formula, space group, functional, result
Sr2PbO4-type Cd2O4Sn, -, DFT (LDA), cell volume V 171.2 Å³; number of atoms in the cell 14
orthorhombic As4HfTi4Zr3, Amm2, PET-OMAD-S (machine-learned potential), volume of the conventional unit cell (24 atoms) 411.0 Å³
Mn6Fe4Ge5Si, Amm2, DFT (r2SCAN), unit cell volume 429.8 Å³; number of atoms in the cell 32
orthorhombic MnNb3, Cmmm, DFT (r2SCAN), cell volume V 2053 Å³; number of atoms in the cell 120; volume per atom 17.11 Å³